Calculated properties

We ran GGA-PBEsol on lithium yttrium oxide (Li₅YO₄) in C2/m (remark: without LO-TO splitting) and found that its maximum zone-center phonon frequency (no LO-TO splitting) is 649 1/cm.